When ZnPtIrO$_{6}$ [P$\bar{3}$1c] is calculated with HSE06, the calculated E$_{gap}$ is 1.18 eV.

We ran HSE06 on Ag$_{6}$SnF$_{12}$ [R$\bar{3}$] and found that its calculated E$_{gap}$ is 0.00 eV.